{"compound": "TlBiF4", "space_group": "P21/m, No. 11", "method": "DFT-r2SCAN", "average Bader volume of Tl [Å^3]": 28.5, "average Bader volume of Bi [Å^3]": 15.7, "average Bader volume of F [Å^3]": 13.5}
{"compound": "Cr5Co6Ru", "space_group": "Cmmm, No. 65", "method": "DFT-r2SCAN", "average Bader volume of Cr [Å^3]": 10.3, "average Bader volume of Co [Å^3]": 12.3, "average Bader volume of Ru [Å^3]": 15.3}
{"compound": "AgAuSn3", "space_group": "C2/c", "method": "DFT-r2SCAN", "average Bader volume of Ag [Å^3]": 20.9, "average Bader volume of Au [Å^3]": 24.9, "average Bader volume of Sn [Å^3]": 24.1}
{"compound": "K4Ti3S14", "space_group": "C2/c, No. 15", "method": "DFT-r2SCAN", "average Bader volume of K [Å^3]": 21.9, "average Bader volume of Ti [Å^3]": 8.9, "average Bader volume of S [Å^3]": 27.9}
{"compound": "Ba2Mg3Ga2", "space_group": "C2/m, No. 12", "method": "DFT-r2SCAN", "average Bader volume of Ba [Å^3]": 32.2, "average Bader volume of Mg [Å^3]": 13.9, "average Bader volume of Ga [Å^3]": 52.7}
{"compound": "Tl6SeI4", "space_group": "P4/mnc, No. 128", "method": "r²SCAN+rVV10", "average Bader volume of Tl [Å^3]": 32.6, "average Bader volume of Se [Å^3]": 30.3, "average Bader volume of I [Å^3]": 44.5}
{"compound": "MnRhGa", "space_group": "P63/mmc, No. 194", "method": "DFT-r2SCAN", "average Bader volume of Mn [Å^3]": 11.4, "average Bader volume of Rh [Å^3]": 18.3, "average Bader volume of Ga [Å^3]": 12.8}
{"compound": "CsNpF8", "space_group": "P4/nmm, No. 129", "method": "DFT-r2SCAN", "average Bader volume of Cs [Å^3]": 34.2, "average Bader volume of Np [Å^3]": 12.1, "average Bader volume of F [Å^3]": 15.4}
{"compound": "Rb3Co(CN)6", "space_group": "P21/c, No. 14", "method": "DFT-r2SCAN", "average Bader volume of Rb [Å^3]": 28.7, "average Bader volume of Co [Å^3]": 7.8, "average Bader volume of C [Å^3]": 10.8, "average Bader volume of N [Å^3]": 24.6}
{"compound": "Tl2PbNpF8", "space_group": "I-4m2, No. 119", "method": "r²SCAN+U", "average Bader volume of Tl [Å^3]": 28.2, "average Bader volume of Pb [Å^3]": 22.2, "average Bader volume of Np [Å^3]": 15.9, "average Bader volume of F [Å^3]": 14.8}
{"compound": "KTl2CdBr5", "space_group": "Cmc21, No. 36", "method": "r²SCAN+rVV10", "average Bader volume of K [Å^3]": 21.6, "average Bader volume of Tl [Å^3]": 32.8, "average Bader volume of Cd [Å^3]": 17.5, "average Bader volume of Br [Å^3]": 38.1}
{"compound": "Th4OsRhTe2", "space_group": "P2/m, No. 10", "method": "r²SCAN+rVV10", "average Bader volume of Th [Å^3]": 24.1, "average Bader volume of Os [Å^3]": 30.0, "average Bader volume of Rh [Å^3]": 28.4, "average Bader volume of Te [Å^3]": 38.1}
{"compound": "YSc3Se6", "space_group": "P21/m, No. 11", "method": "DFT-r2SCAN", "average Bader volume of Y [Å^3]": 15.1, "average Bader volume of Sc [Å^3]": 10.9, "average Bader volume of Se [Å^3]": 31.7}
{"compound": "TaOs3Be8", "space_group": "P3m1, No. 156", "method": "DFT-r2SCAN", "average Bader volume of Ta [Å^3]": 13.1, "average Bader volume of Os [Å^3]": 26.2, "average Bader volume of Be [Å^3]": 2.5}
{"compound": "Na3Br2Cl", "space_group": "Immm", "method": "r²SCAN+rVV10", "average Bader volume of Na [Å^3]": 9.3, "average Bader volume of Br [Å^3]": 40.9, "average Bader volume of Cl [Å^3]": 36.1}
{"compound": "Y3Pd2Ge4", "space_group": "C2/m, No. 12", "method": "DFT-r2SCAN", "average Bader volume of Y [Å^3]": 15.8, "average Bader volume of Pd [Å^3]": 20.7, "average Bader volume of Ge [Å^3]": 22.9}
{"compound": "MgZnAl2", "space_group": "I4/mmm", "method": "DFT-r2SCAN", "average Bader volume of Mg [Å^3]": 6.0, "average Bader volume of Zn [Å^3]": 20.8, "average Bader volume of Al [Å^3]": 20.7}
{"compound": "K2CuNbS4", "space_group": "Fddd, No. 70", "method": "r²SCAN+rVV10", "average Bader volume of K [Å^3]": 22.0, "average Bader volume of Cu [Å^3]": 13.8, "average Bader volume of Nb [Å^3]": 13.9, "average Bader volume of S [Å^3]": 33.2}
{"compound": "HfOsSi", "space_group": "Ima2", "method": "DFT-r2SCAN", "average Bader volume of Hf [Å^3]": 12.4, "average Bader volume of Os [Å^3]": 20.0, "average Bader volume of Si [Å^3]": 14.2}
{"compound": "Mn2HfSe6", "space_group": "C2/m", "method": "r²SCAN+rVV10", "average Bader volume of Mn [Å^3]": 10.3, "average Bader volume of Hf [Å^3]": 12.9, "average Bader volume of Se [Å^3]": 28.3}
{"compound": "ZrTi4Zn", "space_group": "P4/mmm, No. 123", "method": "DFT-r2SCAN", "average Bader volume of Zr [Å^3]": 22.7, "average Bader volume of Zn [Å^3]": 19.5}
{"compound": "MgAg2Al", "space_group": "Fm-3m, No. 225", "method": "DFT-r2SCAN", "average Bader volume of Mg [Å^3]": 5.7, "average Bader volume of Ag [Å^3]": 24.1, "average Bader volume of Al [Å^3]": 13.5}
{"compound": "V12CrGa3", "space_group": "Pmmm, No. 47", "method": "DFT-r2SCAN", "average Bader volume of V [Å^3]": 12.2, "average Bader volume of Cr [Å^3]": 15.3, "average Bader volume of Ga [Å^3]": 17.2}
{"compound": "Na2TcF7", "space_group": "C2/c, No. 15", "method": "DFT-r2SCAN", "average Bader volume of Na [Å^3]": 8.7, "average Bader volume of Tc [Å^3]": 8.9, "average Bader volume of F [Å^3]": 14.1}
{"compound": "Sr3Pd3Cu", "space_group": "C2/m, No. 12", "method": "DFT-r2SCAN", "average Bader volume of Sr [Å^3]": 20.4, "average Bader volume of Pd [Å^3]": 31.0, "average Bader volume of Cu [Å^3]": 18.8}
{"compound": "Fe3Ni3Ir2", "space_group": "Immm, No. 71", "method": "DFT-r2SCAN", "average Bader volume of Fe [Å^3]": 10.5, "average Bader volume of Ni [Å^3]": 11.4, "average Bader volume of Ir [Å^3]": 15.8}
{"compound": "Sr2Co12P7", "space_group": "P-6, No. 174", "method": "DFT-r2SCAN", "average Bader volume of Sr [Å^3]": 14.5, "average Bader volume of Co [Å^3]": 10.7, "average Bader volume of P [Å^3]": 14.5}
{"compound": "Rh3IrGa4", "space_group": "P4/mmm, No. 123", "method": "DFT-r2SCAN", "average Bader volume of Rh [Å^3]": 16.1, "average Bader volume of Ir [Å^3]": 18.5, "average Bader volume of Ga [Å^3]": 10.5}
{"compound": "Sb2CNS3F11", "space_group": "P-1, No. 2", "method": "r²SCAN+rVV10", "average Bader volume of Sb [Å^3]": 8.3, "average Bader volume of C [Å^3]": 7.6, "average Bader volume of N [Å^3]": 15.3, "average Bader volume of S [Å^3]": 21.4, "average Bader volume of F [Å^3]": 15.9}
{"compound": "KMnScTe3", "space_group": "Cmcm, No. 63", "method": "r²SCAN+rVV10", "average Bader volume of K [Å^3]": 22.1, "average Bader volume of Mn [Å^3]": 15.3, "average Bader volume of Sc [Å^3]": 12.0, "average Bader volume of Te [Å^3]": 45.0}
{"compound": "HfCu6Ga6", "space_group": "Immm", "method": "DFT-r2SCAN", "average Bader volume of Hf [Å^3]": 15.2, "average Bader volume of Cu [Å^3]": 12.5, "average Bader volume of Ga [Å^3]": 14.9}
{"compound": "Au7GeBi2", "space_group": "P-4m2, No. 115", "method": "DFT-r2SCAN", "average Bader volume of Au [Å^3]": 20.8, "average Bader volume of Ge [Å^3]": 16.4, "average Bader volume of Bi [Å^3]": 24.1}